First-principles data

| crystal | space group | functional | remark | result |
|---|---|---|---|---|
| alpha-Bi2B8O15 | - | r²SCAN | - | electron density of states mass 3.8 m_e; effective density of conduction states at 300 K 1.8e+20 per cm³; distance to the next conduction band 0.00 eV; hole mass 2.1 m_e; hole density of states mass 3.2 m_e; effective density of valence states at 300 K 1.5e+20 per cm³ |
| monoclinic K3La2ErSe6 | C2/m, No. 12 | r2SCAN+rVV10 shifted to the HSE06 gap | 4f levels left out | onset of direct absorption at 1 per μm 3.38 eV; theoretical onset above band gap 0.47 eV; onset of direct absorption at 10 per μm 3.52 eV; direct absorption at 589 nm 0.00 per μm; efficiency of an ideal solar cell 0.5 μm thick by direct absorption 1.6 % |